Computed values

At the r²SCAN+SOC level, C6H6N2O2 (P21/c, no. 14) shows a valence-band spin-splitting energy of 0.00 meV, a valence-band linear Rashba/Dresselhaus spin-splitting coefficient of 0.00 eV Å, an energy separation of the spin-split conduction bands of 0.00 meV and a k-linear conduction-band spin-splitting coefficient of 0.00 eV Å.

According to r²SCAN+rVV10, RbSbS2 (P-1, no. 2) has a formation energy of -0.87 eV/atom.

At the DFT-r2SCAN level, orthorhombic Cu2BaS2 shows a vibrational contribution to the free energy at 50 K of 27 meV atom⁻¹, a vibrational contribution to the free energy at 100 K of 23 meV atom⁻¹, a vibrational contribution to the free energy at 200 K of 1 meV atom⁻¹, a vibrational contribution to the free energy at 298 K of -33 meV atom⁻¹, a vibrational contribution to the free energy at 600 K of -177 meV atom⁻¹ and a vibrational contribution to the free energy at 1000 K of -429 meV atom⁻¹.

According to r²SCAN+rVV10 with HSE06 band edges, Te on the Cd site in ordered Mg0.5Cd0.5Te (Pmn21, no. 31) has a PL band width W(300 K) for hole capture by the -2 state of 0.32 eV.

At the DFT-PBEsol level, Ag4HfMg (Cmmm, no. 65) (at 6 GPa) shows a calculated electronic band gap of 0.00 eV.

At the r²SCAN+U level, FeK2GeSi2O9 (P-1, no. 2) shows a total magnetic moment per atom of 0.00 Bohr magnetons per atom.

At the DFT-r2SCAN level, Re3Gd2Si5 (P4/mnc, no. 128) shows an average net Bader charge per Gd atom of 1.54 e, an average net Bader charge per Re atom of -0.79 e and an average net Bader charge per Si atom of -0.14 e.

At the r²SCAN+SOC level, electrons in BeGeN2 (Pna21, no. 33) shows a thermopower S with 1e+18 carriers/cm³ at 300 K of -363 uV/K, a thermopower S with 1e+19 carriers/cm³ at 300 K of -177 uV/K and a thermopower S with 1e+20 carriers/cm³ at 300 K of -52 uV/K.

According to DFT-r2SCAN, Zr on BeTe(001) has an interface energy per unit area of -0.389 J m-2.

At the r²SCAN+rVV10 with HSE06 band edges level, Pnma TiSi(001) on Cmc21 Ag2GeS3(100) (remark: this method failed a lab check: a barrier's change between two metals on one substrate) shows a barrier height ΦBn of 0.98 eV and a barrier height ΦBp of 0.64 eV.

According to DFT-r2SCAN, YCoIn4 (Pmma) has a total magnetic moment per atom of 0.00 Bohr magnetons per atom.

At the r²SCAN+SOC level, a (010)-oriented RuTaSi surface (P21/m, no. 11) (5.6 Å film) shows a DOS within ~0.2 eV of EF of 0.734 states/eV per atom.

At the r²SCAN+rVV10 level, Na5At4Cl (I4/mmm, no. 139) shows an energy above the convex hull of 39 meV atom⁻¹, a ρ of 4.93 g/cm3 and a ΔHf (incl. SOC) of -1.305 eV/atom.

At the r²SCAN+DMFT at 600 K with no U on the anions level, Cu2AgO4 (I41/a, no. 88) (double counting: following, bands: r2scan, kelvin: 600) shows a magnetic-ion share of the DMFT DOS at the gap edge where that share is smaller (0 if gapless or if a wide band sets the gap) of 0.00 %.

At the DFT-r2SCAN level, rosiaite (PbSb2O6) shows an energy above the convex hull of 0.0 meV atom⁻¹, an E_coh of 4.32 eV/atom, a ρ of 6.85 g/cm3 and a ΔHf (incl. SOC) of -1.502 eV/atom.

At the r²SCAN+U+rVV10 level, double perovskite Cs2NaFeCl6 (Fm-3m) shows an rms atomic displacement of cesium per Cartesian direction at 0 K of 0.049 Å, an rms atomic displacement of sodium per Cartesian direction at 0 K of 0.070 Å, an rms atomic displacement of iron per Cartesian direction at 0 K of 0.047 Å and an rms atomic displacement of chlorine per Cartesian direction at 0 K of 0.064 Å.

According to DFT-PBEsol, Co4Ta2Si3Ge (Amm2) has a calculated electronic band gap of 0.00 eV.

According to DFT-r2SCAN, WFeP8 (P-31c) has an electron occupation of the 5d subshell per tungsten atom of 5.4, a band center ε_5d − EF of occupied W states of -2.54 eV, an electron occupation of the 3d subshell per iron atom of 7.1, a band center ε_3d − EF of occupied Fe states of -1.75 eV, an electron occupation of the 3p subshell per phosphorus atom of 3.4 and a band center ε_3p − EF of occupied P states of -4.75 eV.

At the r²SCAN+rVV10 level, GeSbSe glass (atomic ratio Ge:Sb:Se = 13:5:82) (remark: a learned potential made the glass) shows a harmonic vibrational heat capacity per unit mass at 100 K of 0.219 J g⁻¹ K⁻¹, a harmonic vibrational heat capacity per unit mass at 150 K of 0.259 J g⁻¹ K⁻¹, a harmonic vibrational heat capacity per unit mass at 200 K of 0.279 J g⁻¹ K⁻¹, a harmonic vibrational heat capacity per unit mass at 250 K of 0.289 J g⁻¹ K⁻¹, a harmonic vibrational heat capacity per unit mass at 300 K of 0.295 J g⁻¹ K⁻¹ and a harmonic vibrational heat capacity per unit mass at 400 K of 0.302 J g⁻¹ K⁻¹.

According to DFT-r2SCAN, AuYbSi (Imm2, no. 44) has a formation energy of -0.81 eV/atom.

At the r²SCAN+SOC level, NiFe2 (P-3m1, no. 164) shows an anisotropy constant K of -1.38 MJ/m³, a magnetocrystalline anisotropy energy of -0.10 meV per magnetic atom and a μ₀M_spin of 2.15 T.

At the rVV10 level, a sheet of Zr2TaSe5Te (Cm) (2 layers) shows a calculated electronic band gap of 0.00 eV.

According to DFT-r2SCAN, Ruddlesden–Popper Ti3Eu2Na2O10 has an interband imaginary permittivity ε″ at 3 eV of 0.28 and an interband imaginary permittivity ε″ at 5 eV of 4.1.

At the r²SCAN+DMFT at 600 K with a fixed double counting, paramagnetic level, MnV3Hf2H2 (C2/m, no. 12) (double counting: fixed, bands: r2scan, kelvin: 600) shows a calculated paramagnetic-phase band gap from dynamical mean-field theory of 0.0 eV, a correlation-induced mass enhancement calculated with DMFT of 1.26, a γ_DMFT per f.u. of 8.7 mJ/(mol K²), a largest PM-state long-lived site magnetic moment along one axis calculated with DMFT of 0.28 μ_B and a largest equal-time local moment along one axis in DMFT of 2.09 μ_B.

At the DFT-r2SCAN level, Li2Sb (P-62c) shows a resistivity × MFP, worst axis of 331 ×10⁻¹⁶ Ω m².

According to HSE06+SOC, Ag2SrBaP2 (P-3m1, no. 164) has a ratio of electrical conductivity to relaxation time at 600 K without doping of 0.011 ×10¹⁸ per Ω m s and a ratio of electrical conductivity to relaxation time at 900 K without doping of 0.19 ×10¹⁸ per Ω m s.

According to r²SCAN+rVV10, SnCs2S3 (C2/m, no. 12) (at 300 K) has a lattice thermal conductivity κL in the a direction of 0.41 W/m-K, a LTC along the b-axis of 0.62 W/m-K and a lattice thermal conductivity along [001] of 0.40 W/m-K.

According to DFT-r2SCAN, TiFeCu6Se8 (P-42m, no. 111) has a site-projected magnetic moment of Fe of 2.98 μ_B and a site-projected magnetic moment of Ti of -0.03 μ_B.

According to r²SCAN+rVV10, LiAgPdBr6 (P-31c) has an electron occupation of the 4d subshell per silver atom of 9.8, a VBM-referenced center of mass of the occupied Ag 4d partial DOS of -2.71 eV, an electron occupation of the 4d subshell per palladium atom of 8.6, a VBM-referenced center of mass of the occupied Pd 4d partial DOS of -3.69 eV, an electron occupation of the 4p subshell per bromine atom of 5.4 and a VBM-referenced center of mass of the occupied Br 4p partial DOS of -2.14 eV.

According to r²SCAN+SOC, electrons in SrHBr (P4/nmm) has a thermopower S with 1e+18 carriers/cm³ at 300 K of -417 uV/K, a thermopower S with 1e+19 carriers/cm³ at 300 K of -225 uV/K and a thermopower S with 1e+20 carriers/cm³ at 300 K of -75 uV/K.

According to DFT-r2SCAN, Al5InCa5 (P-6m2, no. 187) has a Ca 3d PDOS at EF (states/eV/Ca atom) of 0.36, an In 5s PDOS at EF (states/eV/In atom) of 0.014, an In 5p PDOS at EF (states/eV/In atom) of 0.94 and an Al 3p PDOS at EF (states/eV/Al atom) of 0.30.

According to r²SCAN+rVV10, the trigonal Sc2C (0001)/hexagonal CdSe (0001)A interface has a shortest film–substrate distance of 2.61 Å and an interface dipole of 0.281 eV.